DFT results

Dy-123 (DyBCO) by r2SCAN meta-GGA → bulk modulus 127 GPa
tetragonal YCu2Ge2 [I4/mmm] by r2SCAN meta-GGA → bulk modulus 111 GPa